First-principles data

- NaLi4NBr2 (R-3m): MS-B86bl volume 17.3 Å³/atom
- BaCo8P4 (I4/m): r2SCAN resistivity times mean free path along worst axis 40.2 ×10⁻¹⁶ Ω m²